Calculated properties

We ran r²SCAN+rVV10 on GaAl2Te3 (C2/m) and found that its single-layer thickness (outermost atoms, center to center) is 5.52 angstrom, its d_interlayer (bulk) is 7.67 angstrom and its shortest interlayer contact is 4.05 angstrom.